Calculated properties

Compound, Symmetry, Method, Result
RuMnCr2N, "Amm2, orthorhombic", r2SCAN meta-GGA, field gradient Vzz (N) 1.65 ×10²¹ V/m²; field gradient's asymmetry (N) 0.09; quadrupole coupling size (N) 0.814 MHz; highest NQR line (N) 0.628 MHz
FeCo2Pt3, Cmmm, r2SCAN meta-GGA, field gradient Vzz (Fe) -1.69 ×10²¹ V/m²
RhCa2O4, "Cmmm, orthorhombic", r2SCAN meta-GGA, field gradient Vzz (Ca) -3.39 ×10²¹ V/m²; field gradient's asymmetry (Ca) 0.53; quadrupole coupling size (Ca) 3.34 MHz; highest NQR line (Ca) 0.695 MHz; field gradient Vzz (Rh) 4.16 ×10²¹ V/m²; field gradient's asymmetry (Rh) 0.57
MnY3S6, "Cmc21, orthorhombic", r2SCAN meta-GGA, field gradient Vzz (Mn) -7.14 ×10²¹ V/m²; field gradient's asymmetry (Mn) 0.75; quadrupole coupling size (Mn) 57.0 MHz; highest NQR line (Mn) 15.7 MHz
Nd3Ga, Pm-3m, r2SCAN meta-GGA, field gradient Vzz (Ga) 0.00 ×10²¹ V/m²
AlNiMn2, "I-4m2, tetragonal", r2SCAN meta-GGA, field gradient Vzz (Ni) -0.92 ×10²¹ V/m²; field gradient's asymmetry (Ni) 0.00; quadrupole coupling size (Ni) 3.59 MHz; highest NQR line (Ni) 1.79 MHz; field gradient Vzz (Al) 0.06 ×10²¹ V/m²; field gradient's asymmetry (Al) 0.00
CeAgTlF6, "P-31c, trigonal", r2SCAN meta-GGA, field gradient Vzz (F) -2.74 ×10²¹ V/m²; field gradient's asymmetry (F) 0.26
LaZnInSe3, Pnma, r2SCAN+rVV10, field gradient Vzz (La) -5.24 ×10²¹ V/m²; field gradient's asymmetry (La) 0.88; quadrupole coupling size (La) 26.1 MHz; highest NQR line (La) 5.13 MHz; field gradient Vzz (Zn) -2.83 ×10²¹ V/m²; field gradient's asymmetry (Zn) 0.94
AgTeSeBr, P21/c, r2SCAN+rVV10, field gradient Vzz (Ag) 3.76 ×10²¹ V/m²; field gradient's asymmetry (Ag) 0.21; field gradient Vzz (Te) -87.5 ×10²¹ V/m²; field gradient's asymmetry (Te) 0.37; field gradient Vzz (Se) -35.0 ×10²¹ V/m²; field gradient's asymmetry (Se) 0.70
Pt2ScB, "P6222, hexagonal", r2SCAN meta-GGA, field gradient Vzz (Sc) -3.00 ×10²¹ V/m²; field gradient's asymmetry (Sc) 0.73; quadrupole coupling size (Sc) 15.9 MHz; highest NQR line (Sc) 3.22 MHz; field gradient Vzz (B) 1.19 ×10²¹ V/m²
LiTlCdO3, P21/m, r2SCAN meta-GGA, field gradient Vzz (Li) -0.10 ×10²¹ V/m²; field gradient's asymmetry (Li) 0.50; quadrupole coupling size (Li) 0.096 MHz; highest NQR line (Li) 0.050 MHz; field gradient Vzz (Tl) 14.1 ×10²¹ V/m²; field gradient's asymmetry (Tl) 0.14
SmNaSe2, "R-3m, rhombohedral", r2SCAN+rVV10, field gradient Vzz (Na) -0.04 ×10²¹ V/m²; field gradient's asymmetry (Na) 0.00; quadrupole coupling size (Na) 0.100 MHz; highest NQR line (Na) 0.050 MHz; field gradient Vzz (Se) -0.04 ×10²¹ V/m²; field gradient's asymmetry (Se) 0.00
CrTi2Se4, C2/m, r2SCAN meta-GGA, field gradient Vzz (Cr) -2.59 ×10²¹ V/m²; field gradient's asymmetry (Cr) 0.35; quadrupole coupling size (Cr) 9.40 MHz; highest NQR line (Cr) 4.80 MHz; field gradient Vzz (Ti) 1.72 ×10²¹ V/m²; field gradient's asymmetry (Ti) 0.39
Pd12NbY3, "P4/mmm, tetragonal", r2SCAN meta-GGA, field gradient Vzz (Nb) -2.27 ×10²¹ V/m²; field gradient's asymmetry (Nb) 0.00; quadrupole coupling size (Nb) 17.6 MHz; highest NQR line (Nb) 2.93 MHz
RhGeTe4, "Cmc21, orthorhombic", r2SCAN+rVV10, field gradient Vzz (Rh) 0.82 ×10²¹ V/m²; field gradient's asymmetry (Rh) 0.86; field gradient Vzz (Ge) -13.2 ×10²¹ V/m²; field gradient's asymmetry (Ge) 0.27; quadrupole coupling size (Ge) 62.6 MHz; highest NQR line (Ge) 10.4 MHz
1T-hafnium diselenide, -, r2SCAN+rVV10, field gradient Vzz (Hf) -5.24 ×10²¹ V/m²; field gradient's asymmetry (Hf) 0.00; quadrupole coupling size (Hf) 427 MHz; highest NQR line (Hf) 91.5 MHz; field gradient Vzz (Se) -0.38 ×10²¹ V/m²; field gradient's asymmetry (Se) 0.00
ordered Ni3Sn0.25Ge0.75, "P4/mmm, tetragonal", r2SCAN meta-GGA, field gradient Vzz (Sn) 2.13 ×10²¹ V/m²; field gradient's asymmetry (Sn) 0.00
USiSe, "I4/mmm, tetragonal", r2SCAN meta-GGA, field gradient Vzz (Si) -8.54 ×10²¹ V/m²; field gradient's asymmetry (Si) 0.52; field gradient Vzz (Se) -1.44 ×10²¹ V/m²; field gradient's asymmetry (Se) 0.00
Ti2MnNiRh2Al2, P-4m2, r2SCAN meta-GGA, field gradient Vzz (Ti) -1.10 ×10²¹ V/m²; field gradient's asymmetry (Ti) 0.99; quadrupole coupling size (Ti) 6.55 MHz; highest NQR line (Ti) 1.26 MHz; field gradient Vzz (Mn) -1.08 ×10²¹ V/m²; field gradient's asymmetry (Mn) 0.00
PtNi14Cr, "P4/mmm, tetragonal", r2SCAN meta-GGA, field gradient Vzz (Cr) -1.56 ×10²¹ V/m²; field gradient's asymmetry (Cr) 0.00; quadrupole coupling size (Cr) 5.64 MHz; highest NQR line (Cr) 2.82 MHz
Ti3Hf2C4, "C2/m, monoclinic", r2SCAN meta-GGA, field gradient Vzz (Hf) -19.9 ×10²¹ V/m²; field gradient's asymmetry (Hf) 0.55; quadrupole coupling size (Hf) 1622 MHz; highest NQR line (Hf) 336 MHz
TaMo3Se2S6, Pmm2, r2SCAN+rVV10, field gradient Vzz (Ta) -16.4 ×10²¹ V/m²; field gradient's asymmetry (Ta) 0.20; quadrupole coupling size (Ta) 1260 MHz; highest NQR line (Ta) 269 MHz; field gradient Vzz (Se) -9.40 ×10²¹ V/m²; field gradient's asymmetry (Se) 0.02
Ce4N2Te3, "Pnma, orthorhombic", r2SCAN+rVV10, field gradient Vzz (N) -1.05 ×10²¹ V/m²; field gradient's asymmetry (N) 0.40; quadrupole coupling size (N) 0.517 MHz; highest NQR line (N) 0.439 MHz
tetragonal lanthanum dicarbide, -, r2SCAN meta-GGA, field gradient Vzz (La) -16.9 ×10²¹ V/m²; field gradient's asymmetry (La) 0.00; quadrupole coupling size (La) 84.0 MHz; highest NQR line (La) 18.0 MHz; field gradient Vzz (C) -6.18 ×10²¹ V/m²; field gradient's asymmetry (C) 0.00
SnRh3B, "R-3m, rhombohedral", r2SCAN meta-GGA, field gradient Vzz (Rh) -6.44 ×10²¹ V/m²; field gradient's asymmetry (Rh) 0.22; field gradient Vzz (Sn) 11.5 ×10²¹ V/m²; field gradient's asymmetry (Sn) 0.00; field gradient Vzz (B) -0.57 ×10²¹ V/m²; field gradient's asymmetry (B) 0.00
Dy2KCl7, "P21/c, monoclinic", r2SCAN+rVV10, field gradient Vzz (K) 0.84 ×10²¹ V/m²; field gradient's asymmetry (K) 0.64; quadrupole coupling size (K) 1.23 MHz; highest NQR line (K) 0.653 MHz
BaCu3V2O10H2, "P-1, triclinic", r2SCAN+U, field gradient Vzz (Ba) -18.7 ×10²¹ V/m²; field gradient's asymmetry (Ba) 0.10; quadrupole coupling size (Ba) 107 MHz; highest NQR line (Ba) 53.5 MHz; field gradient Vzz (V) -1.17 ×10²¹ V/m²; field gradient's asymmetry (V) 0.55
La3Te2S, "P-3m1, trigonal", r2SCAN+rVV10, field gradient Vzz (Te) 2.52 ×10²¹ V/m²; field gradient's asymmetry (Te) 0.00; field gradient Vzz (S) -0.57 ×10²¹ V/m²; field gradient's asymmetry (S) 0.00; quadrupole coupling size (S) 0.949 MHz; highest NQR line (S) 0.475 MHz
Mg2Pd3Au, Cmmm, r2SCAN meta-GGA, field gradient Vzz (Mg) -0.55 ×10²¹ V/m²; field gradient's asymmetry (Mg) 0.85; quadrupole coupling size (Mg) 2.65 MHz; highest NQR line (Mg) 0.718 MHz
K2NiF4-type distrontium ruthenate, -, r2SCAN meta-GGA, field gradient Vzz (Sr) -3.44 ×10²¹ V/m²; field gradient's asymmetry (Sr) 0.00; quadrupole coupling size (Sr) 25.4 MHz; highest NQR line (Sr) 4.23 MHz; field gradient Vzz (Ru) -2.90 ×10²¹ V/m²; field gradient's asymmetry (Ru) 0.00
ZnV2Te4, I41/amd, r2SCAN+rVV10, field gradient Vzz (Zn) -1.15 ×10²¹ V/m²; field gradient's asymmetry (Zn) 0.00; quadrupole coupling size (Zn) 3.38 MHz; highest NQR line (Zn) 1.02 MHz; field gradient Vzz (V) -5.02 ×10²¹ V/m²; field gradient's asymmetry (V) 0.81
CaSrRb2F6, "P21/c, monoclinic", r2SCAN meta-GGA, field gradient Vzz (Rb) -2.44 ×10²¹ V/m²; field gradient's asymmetry (Rb) 0.57; quadrupole coupling size (Rb) 7.87 MHz; highest NQR line (Rb) 4.14 MHz; field gradient Vzz (Sr) 0.84 ×10²¹ V/m²; field gradient's asymmetry (Sr) 0.14